First-principles data

Within r2SCAN+rVV10, K$_{3}$AcPu$_{2}$Te$_{6}$ in C2/m is found to have a magnitude of the spin contribution to the plutonium magnetic moment in the presence of SOC of 4.80 μ_B.